According to r2SCAN+rVV10, CaIrBr$_{6}$ (calcium iridium bromide) in C2/m has a 300 K effective density of valence-band states N$_{V}$ of 1.8e+20 per cm³, an E(VB) − E(VB−1) in the spin channel of the valence-band maximum of 0.07 eV and a splitting between the highest spin-up and highest spin-down valence states of 0.18 eV. According to r2SCAN+rVV10, CuGa$_{2}$Se$_{4}$O$_{12}$ in P2$_{1}$/c has a 300 K effective density of valence-band states N$_{V}$ of 1.4e+21 per cm³ and an E(VB) − E(VB−1) in the spin channel of the valence-band maximum of 0.05 eV. According to r2SCAN, TlCr$_{3}$S$_{5}$ (thallium chromium sulfide) in C2/m has a 300 K effective density of valence-band states N$_{V}$ of 2e+19 per cm³, an E(VB) − E(VB−1) in the spin channel of the valence-band maximum of 0.40 eV and a splitting between the highest spin-up and highest spin-down valence states of 0.44 eV. According to r2SCAN+U+rVV10, V$_{3}$O$_{7}$ (vanadium oxide) in Pmmn has a 300 K effective density of valence-band states N$_{V}$ of 1.3e+21 per cm³, an E(VB) − E(VB−1) in the spin channel of the valence-band maximum of 0.00 eV and a splitting between the highest spin-up and highest spin-down valence states of 1.67 eV.